DFT results

[HSE] a-Zn0.2Sn0.2O0.6, P atom occupying a Sn site (remark: this method failed its lab check; a learned potential made the glass; often metastable; the carrier often lies away from the defect): site-to-site standard deviation of the ε(+1/-1) transition level relative to the valence band maximum = 0.20 eV
[HSE] a-Al0.2857Mg0.1429O0.5714, C interstitial (remark: this method failed its lab check; a learned potential made the glass; often metastable): site-to-site standard deviation of the ε(+1/-2) transition level relative to the valence band maximum = 0.31 eV
[HSE] a-Si0.4N0.4O0.2, Al atom occupying a Si site (remark: this method failed its lab check in oxides; a learned potential made the glass; the carrier often lies away from the defect): site-to-site standard deviation of the ε(0/-1) transition level relative to the valence band maximum = 0.25 eV
[HSE] a-Y0.4O0.6, Ta atom occupying an Y site (remark: this method failed its lab check; a learned potential made the glass): site-to-site standard deviation of the ε(+2/+1) transition level relative to the valence band maximum = 0.19 eV